Computed values

We ran r²SCAN with HSE06 band edges on amorphous Si₃N₄ on Si(001) (remark: this method missed its lab check) and found that its hole tunneling barrier is 1.69 eV and its internal photoemission threshold is 2.08 eV. In the lab, the interface of Si with Si3N4 (amorphous) shows a valence band offset of 1.5 eV (Si's edge is the higher, film, high-field injection and XPS).
We ran r²SCAN with hybrid band edges on amorphous Mg0.5Si0.5O1.29N0.14 on GaN (remark: a learned potential made the glass) and found that its hole tunneling barrier is 0.806 eV.
When amorphous ZrO₂ with a Cr₃Ti metal gate is calculated with r²SCAN with HSE06 band edges (remark: a learned potential made the glass; doubtful), the p-SBH is 3.98 eV.
We ran r²SCAN with HSE06 band edges on amorphous Al₂O₃ with a Sn₃Sc metal gate (remark: a learned potential made the glass; doubtful) and found that its p-SBH is 4.50 eV.
We ran r²SCAN with hybrid band edges on amorphous Be0.9Ge0.1O1.1 on 4H-SiC (remark: a learned potential made the glass) and found that its hole tunneling barrier is 2.603 eV.
When Ni3Ta on amorphous ZrO2 is calculated with r²SCAN with HSE06 band edges (remark: a learned potential made the glass; doubtful), the p-SBH is 3.651 eV.
We ran r²SCAN with hybrid band edges on amorphous La₀.₆Ta₀.₄O₁.₁₆N₀.₅ on 4H-SiC (remark: a learned potential made the glass) and found that its hole tunneling barrier is 1.071 eV.
When amorphous HfO₂ with a crystalline IrNb metal gate is calculated with r²SCAN with HSE06 band edges (remark: a learned potential made the glass; doubtful), the p-SBH is 3.819 eV.
When amorphous ZrO₂ with a crystalline Cr₃Ag metal gate is calculated with r²SCAN with HSE06 band edges (remark: a learned potential made the glass; doubtful), the p-SBH is 3.933 eV.
When amorphous ZrO₂ with a crystalline Os₃Au metal gate, interfacial oxygen 4.5 nm⁻² is calculated with r²SCAN with HSE06 band edges (remark: a learned potential made the glass; doubtful), the p-SBH is 2.659 eV.
We ran r²SCAN with hybrid band edges on amorphous Sn₀.₆Sr₀.₄O₁.₆ on 4H-SiC (remark: a learned potential made the glass) and found that its hole tunneling barrier is 2.453 eV.
When amorphous SiO₂ with a W₃Co metal gate is calculated with r²SCAN with HSE06 band edges (remark: a learned potential made the glass; doubtful), the p-SBH is 5.05 eV.
We ran r²SCAN with HSE06 band edges on BaIn on amorphous SiO2 (remark: a learned potential made the glass; doubtful) and found that its p-SBH is 6.36 eV.
When amorphous HfO₂ with a Be₃Au metal gate is calculated with r²SCAN with HSE06 band edges (remark: a learned potential made the glass; doubtful), the p-SBH is 4.291 eV.
We ran r²SCAN with HSE06 band edges on HfSc on amorphous Al2O3 (remark: a learned potential made the glass; doubtful) and found that its p-SBH is 4.91 eV.
When amorphous HfSiO₄ with a crystalline PtV metal gate, interfacial oxygen 4.5 nm⁻² is calculated with r²SCAN with HSE06 band edges (remark: a learned potential made the glass; doubtful), the p-SBH is 3.673 eV.
When single-layer BiOI contacted by Ti₃C₂Cl₂ is calculated with r²SCAN+rVV10 with HSE06 band edges (remark: this method failed a lab check: a barrier's change between two contacts, against spectra), the p-SBH is 2.153 eV.
We ran r²SCAN with HSE06 band edges on NbSi3 on amorphous Al2O3 (remark: a learned potential made the glass; doubtful) and found that its p-SBH is 4.335 eV.
When NiAl(111) [Pm-3m]/Bi₄Ge₃O₁₂(110) [I-43d] is calculated with r²SCAN+rVV10 with HSE06 band edges (remark: this method failed a lab check: a barrier's change between two metals on one substrate), the p-SBH is 3.10 eV.
When amorphous HfO₂ with a Cd metal gate is calculated with r²SCAN with HSE06 band edges (remark: a learned potential made the glass; doubtful), the p-SBH is 4.003 eV.
We ran r²SCAN with HSE06 band edges on amorphous ZrO₂ with a HfNi metal gate (remark: a learned potential made the glass; doubtful) and found that its p-SBH is 4.20 eV.
We ran r²SCAN with hybrid band edges on amorphous AlNbO₄ on single-layer WS₂ (remark: a learned potential made the glass; this method failed its lab check) and found that its hole tunneling barrier is 3.374 eV.